post-aragonite calcium carbonate by MACE-MPA-0 (machine-learned potential) → unit-cell volume 113.5 Å³, number of formula units Z 2
ZrNbC2 [P4/mmm, no. 123] by GGA-PBEsol → unit cell volume (Z = 1) 47.02 Å³, volume per atom 11.76 Å³